Calculated properties

## Ga4Al2As3Bi3 (space group No. 156)
WC results
cell volume V: 326.6 Å³
number of formula units Z: 1
volume per atom: 27.22 Å³

## C15H8ClN2O3Re (space group C2/m)
r2SCAN+rVV10 results
cell volume V (Z = 4): 1350 Å³

## RbK2ScCl6 (space group No. 148)
DFT (PBEsol) results
cell volume V (hexagonal axes, Z = 3): 940.9 Å³

## ordered Cd0.75Mg0.25S0.5Te0.5 (space group No. 160)
HISS+SOC results
cell volume V (hexagonal axes): 700.7 Å³
number of atoms in the cell: 24

## BaGeO3 (barium metagermanate) (space group No. 63)
r2SCAN meta-GGA results
cell volume V: 1097 Å³
number of atoms in the cell: 60

## GaAl2P3 (space group No. 119)
DFT (PBEsol) results
cell volume V: 244.2 Å³
number of formula units Z: 2

## VPtGa (space group No. 63)
HSE06 hybrid DFT results
cell volume V: 179.5 Å³
number of formula units Z: 4
volume per atom: 14.96 Å³

## AlB4N5 (space group I-4m2)
r2SCAN meta-GGA results
cell volume V (Z = 2): 134.2 Å³

## NbN (niobium(III) nitride) (space group No. 8)
AM05 results
cell volume V: 94.65 Å³
number of atoms in the cell: 8

## CdMoN2 (space group No. 194)
r2SCAN meta-GGA results
cell volume V (8 atoms): 90.00 Å³
volume per atom: 11.25 Å³

## HfSnPtSe6 (space group No. 146)
r2SCAN+D3(BJ) results
cell volume V (hexagonal axes, 27 atoms): 669.1 Å³
volume per atom: 24.78 Å³

## Cs2TiF6 (cesium hexafluorotitanate(IV)) (space group No. 164)
DFT-LDA results
cell volume V (9 atoms): 148.9 Å³
volume per atom: 16.54 Å³

## CrTiWN3 (space group P3m1)
DFT (PBE) results
remark: doubtful
cell volume V (12 atoms): 113.0 Å³

## Cs4CuO4 (space group No. 114)
r2SCAN meta-GGA results
cell volume V (18 atoms): 460.8 Å³

## Rb2PbSb2 (space group No. 72)
DFT-LDA results
cell volume V (Z = 4): 827.2 Å³

## Ga2AsSb (space group Cm)
r2SCAN meta-GGA results
cell volume V (16 atoms): 410.8 Å³

## Ag3Ir (space group No. 187)
DFT (PBEsol) results
cell volume V: 63.19 Å³
number of formula units Z: 1
volume per atom: 15.80 Å³

## TlSe (space group Pm-3m)
PET-OMat-S (machine-learned potential) results
cell volume V: 53.33 Å³
number of formula units Z: 1

## Cu (space group Fm-3m)
PBE+D3(BJ) results
cell volume V: 45.43 Å³
number of atoms in the cell: 4
volume per atom: 11.36 Å³

## In6TeO12 (space group No. 148)
r2SCAN+rVV10 results
cell volume V (hexagonal axes, 57 atoms): 695.4 Å³

## CaThB2N4 (space group No. 155)
r2SCAN+rVV10 results
cell volume V (hexagonal axes): 850.3 Å³
number of formula units Z: 9

## Na3AsSe4 (space group I-43m)
HSE06 hybrid DFT results
cell volume V: 403.3 Å³
number of atoms in the cell: 16
volume per atom: 25.20 Å³

## Sc2Se3 (space group Fddd)
r2SCAN meta-GGA results
cell volume V (Z = 16): 1940 Å³
volume per atom: 24.25 Å³

## TiMo2Al (space group No. 40)
r2SCAN meta-GGA results
cell volume V: 246.8 Å³
number of atoms in the cell: 16

## CoB (cobalt monoboride) (space group No. 191)
r2SCAN meta-GGA results
cell volume V: 146.7 Å³
number of atoms in the cell: 18

## IrNiCu3Al5 (space group Cm)
r2SCAN meta-GGA results
cell volume V: 274.9 Å³
number of atoms in the cell: 20

## MgCd2O(OH)4 (space group No. 164)
r2SCAN+D3 results
cell volume V: 115.7 Å³
number of atoms in the cell: 12

## Nb4Ru4CN3 (space group No. 2)
DFT (PBEsol) results
cell volume V (Z = 2): 283.8 Å³

## Ga4Te3S (space group P3m1)
PET-OMat-S+D3(BJ) (machine-learned potential) results
cell volume V: 222.3 Å³
number of atoms in the cell: 8

## LaPt3B (space group No. 99)
r2SCAN meta-GGA results
cell volume V (5 atoms): 83.88 Å³
volume per atom: 16.78 Å³

## TaFe3 (space group No. 123)
r2SCAN meta-GGA results
cell volume V (4 atoms): 52.24 Å³

## TiMo3S2Se4Te2 (space group No. 156)
rev-vdW-DF2 results
cell volume V: 251.6 Å³
number of atoms in the cell: 12